Computed values

| Crystal | Symmetry | Theory | M_tot per f.u. [μB] |
|---|---|---|---|
| Mn2Sn(PO4)3 | R-3c | r²SCAN+U | 9.0 |
| La3BeScS7 | P63 | r²SCAN | 0.00 |